[r2SCAN+rVV10] NiAs-type TiAs: unit-cell volume = 69.88 Å³, number of formula units Z = 2
[DFT (r2SCAN)] Ag5Al (P4/mmm): unit-cell volume = 101.5 Å³, number of atoms in the cell = 6
[DFT-PBEsol] InGa2AlP4 (P-42m): unit-cell volume = 171.4 Å³, number of formula units Z = 1, volume per atom = 21.43 Å³
[PBE+D3(BJ)] GeSSe (P3m1): unit-cell volume (Z = 1) = 62.29 Å³
[DFT (r2SCAN)] bcc In: unit-cell volume (2 atoms) = 53.57 Å³
[WC] Cs2RbAg3As2 (R-3m): unit-cell volume (hexagonal axes, Z = 3) = 744.3 Å³
[PET-OMAD-S (machine-learned potential)] KGeI3 (R3m): unit-cell volume (hexagonal axes) = 607.5 Å³, number of formula units Z = 3, volume per atom = 40.50 Å³
[DFT (r2SCAN)] Pd2Si (P-62m): unit-cell volume (Z = 3) = 127.2 Å³, volume per atom = 14.13 Å³
[PET-OMAD-S (machine-learned potential)] Cu2GeSeS2 (Cc): unit-cell volume = 453.4 Å³, number of atoms in the cell = 24
[r2SCAN+rVV10] RbInSb (C2/m): unit-cell volume (Z = 4) = 419.0 Å³, volume per atom = 34.92 Å³
[PET-OMat-S+D3(BJ) (machine-learned potential)] NaGe3P3 (Pmc21): unit-cell volume (Z = 2) = 305.5 Å³
[DFT-PBEsol] MoTi7N8 (P2/m): unit-cell volume (Z = 1) = 149.9 Å³
[CAM-B3LYP+SOC] Sn5SSe2Te2 (I4mm): unit-cell volume (20 atoms) = 629.4 Å³
[DFT (r2SCAN)] Ba3B2N4 (P212121): unit-cell volume = 697.3 Å³, number of formula units Z = 4
[r2SCAN+rVV10] TlTe (I4/mcm): unit-cell volume = 1043 Å³, number of formula units Z = 16
[DFT (r2SCAN)] CaMgSi4 (Immm): unit-cell volume = 232.7 Å³, number of atoms in the cell = 12
[DFT (r2SCAN)] TiV4MnRu2 (P4/mmm): unit-cell volume = 108.1 Å³, number of formula units Z = 1
[r2SCAN+rVV10] Sr3Ru(CN)4 (Cm): unit-cell volume (24 atoms) = 402.5 Å³, volume per atom = 16.77 Å³
[DFT (r2SCAN)] LiScPtGe (F-43m): unit-cell volume (Z = 4) = 245.0 Å³
[r2SCAN+rVV10] Cs2GeO3 (Cmcm): unit-cell volume (Z = 4) = 522.5 Å³
[MACE-MPA-0 (machine-learned potential)] V2Ir3In (P4/mmm): unit-cell volume = 89.56 Å³, number of atoms in the cell = 6
[r2SCAN+rVV10] Ti2MnFeIr2Al2 (P-4m2) (remark: doubtful): unit-cell volume (Z = 1) = 110.4 Å³
[DFT (r2SCAN)] FeNi8 (I4/mmm): unit-cell volume = 191.2 Å³, number of atoms in the cell = 18
[SCAN+rVV10] PbSi5 (Imm2): unit-cell volume = 268.3 Å³, number of formula units Z = 2